Simulation summary

Compound & Space group & Method & c13 [GPa] & c33 [GPa] & c44 [GPa] & Isotropic Poisson ratio (VRH) & Aggregate compressional wave velocity VP [km s⁻¹] & Polycrystalline transverse sound velocity [km s⁻¹] \\
\hline
Sc2OSeF2 & R-3m & DFT-PBEsol & 78.91 & 214.5 & 70.13 & 0.316 & 6.527 & 3.383 \\